First-principles data

Formula; Symmetry; Method; Result
KCu2Ni2S3; P4mm; DFT (r2SCAN); volume of the unit cell (8 atoms) 133.0 Å³
In2SeS; Pnma, no. 62; r2SCAN+D3(BJ); unit cell volume (16 atoms) 451.2 Å³